| crystal | symmetry | case | method | remark | result |
|---|---|---|---|---|---|
| BaP₃ | C2/m | H interstitial (Hᵢ) | HSE06 hybrid DFT | - | (+/0) defect level above the top of the valence band 1.14 eV; (+/0) defect level below the bottom of the conduction band 0.03 eV |
| alpha-quartz SiO2 | P3221 | Mg on Si's site next to S on O's site | PBE0 | Mg_Si–S_O(+3) has rearranged away from the named sites; Mg_Si–S_O(+3) may not be converged; the host may rearrange around Mg_Si–S_O(+3) | (3+/2+) defect level above the top of the valence band 1.11 eV |
| Sc2O2S | P63/mmc | interstitial S | HSE06 hybrid DFT | - | (2+/+) defect level above the top of the valence band 0.56 eV; (2+/+) defect level below the bottom of the conduction band 2.62 eV; (+/0) defect level above the top of the valence band 0.72 eV; (+/0) defect level below the bottom of the conduction band 2.46 eV |
| C₁₆H₁₂K₂O₆ | P2₁/c | N-for-O substitution (NO), reduced coordinates (0.42, 0.24, 0.42), position 4e | HSE06 hybrid DFT | - | (0/-) defect level above the top of the valence band 2.73 eV; (0/-) defect level below the bottom of the conduction band 1.97 eV |
| potassium tetrabromoindate (KInBr₄) | Pnna | Ni-for-In substitution (NiIn) | r2SCAN+rVV10 with HSE06 band edges | further charges may be stable | (0/-) defect level above the top of the valence band 2.17 eV; (0/-) defect level below the bottom of the conduction band 1.93 eV |
| SrCu₂O₄ | I4₁/a | Cl-for-O substitution (ClO) | HSE06 hybrid DFT | - | (+/0) defect level above the top of the valence band 1.37 eV; (+/0) defect level below the bottom of the conduction band 0.94 eV |
| C₂H₅NaO₆P₂Zn | P2₁/c | S-for-O substitution (SO), reduced coordinates (0.43, 0.08, 0.14), position 4e | r2SCAN+rVV10 with HSE06 band edges | - | (+/0) defect level above the top of the valence band 0.85 eV; (+/0) defect level below the bottom of the conduction band 5.73 eV |
| zinc silicate phase III | - | Al-for-Zn substitution (AlZn) | HSE06 hybrid DFT | further charges may be stable | (+/0) defect level above the top of the valence band 4.58 eV; (+/0) defect level below the bottom of the conduction band 0.12 eV |
| amorphous AlN | - | F-for-N substitution (FN), ⟨…⟩ over sites | r2SCAN meta-GGA | the same calculation in HSE06 failed its lab check in oxides; a learned potential made the glass | (2+/+) defect level above the top of the valence band 1.83 eV; (+/0) defect level above the top of the valence band 1.67 eV; (2+/0) defect level above the top of the valence band 1.75 eV |
| Cd₂OSe | I-42d | Co-for-Cd substitution (CoCd) | r2SCAN with HSE06 band edges | - | (+/0) defect level above the top of the valence band 0.63 eV; (+/0) defect level below the bottom of the conduction band 0.21 eV |
| Cu₂ZnSiSe₂S₂ | C2 | Co-for-Zn substitution (CoZn) | r2SCAN with HSE06 band edges | further charges may be stable | (0/-) defect level above the top of the valence band 1.52 eV; (0/-) defect level below the bottom of the conduction band 0.54 eV |
| Bi2O2Se | I4/mmm | O vacancy | HSE06 hybrid DFT | further charges may be stable | (2+/+) defect level above the top of the valence band 1.08 eV; (2+/+) defect level below the bottom of the conduction band 0.00 eV; (+/0) defect level above the top of the valence band 1.08 eV; (+/0) defect level below the bottom of the conduction band 0.00 eV |